First-principles data

| Crystal | Space group | Case | Theory | Result |
|---|---|---|---|---|
| AlNb₂Sb₃ | #115 | - | optB86b-vdW+SOC | average DOS within approximately ±0.2 eV of the Fermi level 0.251 states/eV per atom |
| CrBeCe₃S₇ | #173 | T = 300 K | DFT-r2SCAN | force from third-order IFCs as % of that from second-order IFCs at classical thermal displacements 19; Γ_4ph as a percentage of Γ_total for heat-carrying phonons 5; percentage of κ_lat carried by phonon coherences 8 |
| BiZnBaH | #156 | in the SrZnBiH lattice | PET-OMat-S (machine-learned potential) | elastic modulus C44 37.07 GPa; Hill-averaged Poisson ratio 0.255; longitudinal sound velocity v_l (polycrystalline) 3.559 km s⁻¹; S-wave velocity of the polycrystalline material 2.040 km s⁻¹; Debye temperature from elastic constants 237.0 K |
| Os₆La₄O₁₉ | #197 | - | DFT-HSE06 | maximum absolute site-projected moment within Os spheres 0.71 μB |
| kolymite (Hg₆Cu₇) | - | - | DFT-r2SCAN | cell volume per atom 16.3 Å³ per atom |
| GaAu₁₁Ba | #12 | - | DFT-r2SCAN | density of states at the Fermi energy including spin-orbit interaction 0.27 per eV per atom |
| ordered Mg₀.₂₅Cd₀.₅Hg₀.₂₅Te | #156 | - | DFT-PBEsol | reciprocal of the direction-averaged inverse hole effective mass 0.122 m0; VRH shear modulus G 12.90 GPa; VRH-averaged elastic modulus E 34.95 GPa; elastic modulus C11 58.80 GPa; elastic modulus C12 34.05 GPa |
| Rh₂O₃ (rhodium(III) oxide) | #167 | - | B3LYP | cell volume per atom 10.8 Å³ per atom |
| cubic barium fluoride | #225 | T = 300 K | DFT-r2SCAN | force from third-order IFCs as % of that from second-order IFCs at classical thermal displacements 23; Γ_4ph as a percentage of Γ_total for heat-carrying phonons 9; percentage of κ_lat carried by phonon coherences 1 |
| NpZnBa₂S₅ | #36 | - | r²SCAN+rVV10 shifted to the HSE06 gap | calculated offset of the absorption onset above the band gap 0.39 eV; direct absorption onset at α = 10 μm⁻¹ 3.61 eV; α at 589 nm (direct transitions only) 0.00 per μm; ideal solar cell efficiency η (thickness L = 0.5 μm, direct absorption) 7.9 % |
| NiLa₃Si₃ | #44 | - | DFT-r2SCAN | calculated band gap 0.00 eV |
| Cu₄SiP₈ | #88 | S dopant on a P site, site (0.09, 0.14, 0.37), multiplicity 16, Wyckoff letter f | r²SCAN with HSE06 band edges | ZPL position for hole capture by a center of charge 0 1.27 eV; lattice relaxation energy for hole capture by the 0 charge state 0.46 eV; average phonon energy for hole capture in charge state 0 24 meV; lower-bound Huang-Rhys factor for capture of a hole by the defect with charge 0 19.3; classical activation energy for non-radiative capture of a hole by the defect with charge 0 0.36 eV; emission peak energy for radiative hole capture in charge state 0 0.81 eV |